Within DFT (PBE), perovskite CeTaN3 [Pnma, #62] is found to have a net spin moment of 0.00 Bohr magnetons per atom.

rubidium thorium palladium arsenide (RbTh2PdAs3) [P-6m2, #187] was studied in r2SCAN, of the electrons alone, at long wavelengths, where its birefringence magnitude equals 1.201 and its index of refraction equals 3.524.

europium copper scandium telluride (EuCuScTe3) [Cmcm, #63] was studied in hybrid DFT (HSE06), where its average volume per atom equals 27.6 Å^3/atom.

LaAgO2 [P63/mmc] was studied in r2SCAN, averaged at 300 K, where its average hole effective mass equals 3.78 m0.

Within DFT (r2SCAN), the Ta-W-Mo-Ir compound TaWMoIr [F-43m, #216] is found to have a density of states within about 0.2 eV of the Fermi energy of 0.971 states/eV per atom and a ⟨vF⟩ of 3.815 10⁵ m/s.

cubic Laves phase LaAl2 [Fd-3m] was studied in DFT (r2SCAN), where its electrical resistivity at 300 K equals 51.0 uOhm cm.

CuAu-ordered Ga2PAs ((001)-plane biaxial strain: +0.75%) was studied in GFN1-xTB (tight binding), where its strain energy per atom equals 0.710 meV per atom and its average in-plane stress (tensile positive) equals 0.664 GPa.

InGa2Sb3 [I-4m2] was studied in DFT (PBEsol), where its elastic constant C44 equals 32.81 GPa, its Poisson's ratio (Hill) equals 0.272, its empirically predicted hardness HV equals 3.904 GPa, its vL (polycrystal) equals 3.836 km s⁻¹, its aggregate shear-wave velocity VS equals 2.146 km s⁻¹ and its Debye temperature (elastic) equals 227.5 K.

calcium magnesium silicide (Ca3MgSi2) [Pmc21, #26] was studied in r2SCAN+rVV10, where its electron density-of-states effective mass equals 1.12 m0, its m*e along the lightest axis equals 0.29 m0, its effective electron mass mn* in the direction of largest mass equals 2.93 m0, its vertical energy gap from the conduction band edge to the next band up equals 0.68 eV, its hole density-of-states effective mass equals 0.54 m0 and its lowest hole effective mass in any crystal direction equals 0.17 m0.

BaPd2Sb2 [I4/mmm] (no spin) was studied in DFT (r2SCAN), where its bulk modulus B0 equals 71 GPa.

manganese vanadium oxide (Mn2VO4) [C2/c, #15] was studied in r2SCAN+U, where its net spin moment equals 0.00 Bohr magnetons per atom.

LiNpF6 [Fm-3m] was studied in DFT (r2SCAN), where its average volume per atom equals 17.0 Å^3/atom.